Computed values

DFT (PBE) gives the cobalt manganese iron silicide Co3MnFeSi3 in P-31m (remark: another spin order may be lower) a magnetic moment of 5.03 μB per formula unit.

r²SCAN+rVV10 gives NaSr2Mg2O2F5 in I4/mmm a magnetic moment of 0.00 μB per formula unit.

DFT (r2SCAN) gives Hf2MnGa2 in C2/m a magnetic moment of 0.00 μB per formula unit.

DFT (r2SCAN) gives intermetallic Ta4VMn5 in P4/mmm a magnetic moment of 1.59 μB per formula unit.

DFT (r2SCAN) predicts that SmInO3 in Pnma (remark: 4f moments left out) has a magnetic moment of 0.00 μB per formula unit.

DFT (r2SCAN) gives GdAl2 in Fd-3m a magnetic moment of 7.57 μB per formula unit.

DFT (r2SCAN) gives the calcium iron vanadium oxide CaFeV3O10 in P-1 a magnetic moment of 0.00 μB per formula unit.

DFT (r2SCAN) predicts that the thulium copper antimonide Tm6CuSb2 in P-62m (remark: 4f moments left out) has a magnetic moment of 4.28 μB per formula unit.

r²SCAN+U predicts that the strontium cobalt tantalum oxide SrCoTaO5 in C2/c has a magnetic moment of 0.00 μB per formula unit.

DFT (PBE) gives the vanadium niobium oxide VNbO4 in I41md a magnetic moment of 2.00 μB per formula unit.

DFT (PBEsol) predicts that Zn4MnSe4Te in I-4 (remark: another spin order may be lower) has a magnetic moment of 5.0 μB per formula unit.

PBE+D3(BJ) gives the scandium vanadium iodide ScVI6 in P-31m (remark: another spin order may be lower) a magnetic moment of 2.0 μB per formula unit.